crystal, symmetry, functional, result
KMnNpO6, P312, r2SCAN+U, depth of the other spin channel's band edge below the valence band maximum 0.29 eV; spin splitting between the conduction band edges 0.09 eV
NaSrFeF6, P212121, r2SCAN+U, average net Bader charge per Na atom 0.91 e; average net Bader charge per Sr atom 1.75 e; average net Bader charge per Fe atom 2.13 e; average net Bader charge per F atom -0.80 e